First-principles data

crystal & space group & case & functional & remark & result & lab value \\
\hline
tetragonal CaO$_{4}$Pt$_{2}$ & P4$_{2}$/mmc, No. 131 & neutral Pt-on-Ca antisite defect ($\mathrm{Pt_{Ca}}$), 28-atom supercell & GGA-PBEsol & - & DOS near E$_{F}$ (about ±0.4 eV) 0.542 states/eV per atom & - \\
Ta3AlB8 & P6/mmm & - & r²SCAN & - & cell volume per atom 9 Å³ per atom & - \\
monoclinic Ag$_{6}$AlBa$_{2}$In & C2/m, No. 12 & - & r²SCAN & - & average Bader charge of Ba 1.33 e; average Bader charge of Ag -0.62 e; average Bader charge of In -0.08 e; average Bader charge of Al 1.14 e & - \\
Ba2NiFe10Sn2O22 & P-3m1 & at 300 K & r2SCAN+U & - & 100 × F$_{cubic}$/F$_{harmonic}$ at classical thermal displacements 16; four-phonon share of heat-carrying phonon scattering in per cent 9; coherence contribution to lattice thermal conductivity in percent 13 & - \\
orthorhombic Al$_{4}$GeO$_{10}$Ti & Amm2, No. 38 & constrained to the Al$_{4}$HfTiO$_{10}$ lattice & MACE-MPA-0 (machine-learned potential) & - & lowest zone-center optical phonon frequency (negative if imaginary) 98.67 cm^-1 & - \\
rhombohedral B$_{4}$O$_{12}$Sc$_{3}$Sr & R32, No. 155 & - & r²SCAN & - & compression modulus 139 GPa & - \\
cubic AuInZr & F$\bar{4}$3m, No. 216 & C incorporated on the In sublattice ($\mathrm{C_{In}}$) & HSE & - & transition level ε(+/0) measured from the VBM 0.25 eV; transition level ε(+/0) measured down from the CBM 0.43 eV; transition level ε(0/−) measured from the VBM 0.34 eV; transition level ε(0/−) measured down from the CBM 0.34 eV; transition level ε(−/2−) measured from the VBM 0.57 eV; transition level ε(−/2−) measured down from the CBM 0.11 eV & - \\
MoO(PO4) & P4/n & neutral P vacancy, P-rich & r2SCAN+U+rVV10 & - & formation enthalpy 7.6 eV & - \\
rhombohedral Ga$_{2}$O$_{3}$ & R$\bar{3}$, No. 148 & - & r²SCAN & - & formation energy relative to the convex hull 88 meV per atom; cohesion energy 4.84 eV atom⁻¹; density 6.17 g/cm³ & Ga2O3 (C2/m): cohesive energy = 4.94 eV per atom (heats of formation); Ga2O3 (α, R-3c): density = 6.44 g/cm³ (X-ray density) \\
Ba8NiPdAu2 & P2/m & (001) surface, ending in half a plane of Au over 2 Ba & r²SCAN & - & specific surface energy 0.5 J/m^2 & - \\
WO$_{3}$(001)–Pt(111) interface & - & - & r2SCAN+rVV10 & this method failed a lab check: a work of adhesion's change between two substrates & W$_{sep}$ 0.62 J/m^2; effective work of adhesion min(W$_{sep}$, 2γ_metal) 0.62 J/m^2; Young contact angle θ$_{Y}$ 135 deg & - \\
monoclinic Ba$_{8}$PdSn$_{2}$ & C2/m, No. 12 & - & r²SCAN & - & Ba 5p orbital occupancy per atom 6.0; occupied Ba 5p band centre relative to E$_{F}$ -14.62 eV; Pd 4d orbital occupancy per atom 9.7; occupied Pd 4d band centre relative to E$_{F}$ -2.57 eV; Sn 5s orbital occupancy per atom 1.8; occupied Sn 5s band centre relative to E$_{F}$ -6.80 eV & - \\